formula & symmetry & method & remark & conventional cell volume (Z = 2) [Å³] \\
\hline
Sc$_4$BiSe$_3$ & No. 139 & r2SCAN & - & 355.2 \\
Ga$_3$NSb$_2$ & No. 119 & MACE-MPA-0 (machine-learned potential) & doubtful: it relaxed to a cell whose proportions differ from the given one's by over 8% & 266.0 \\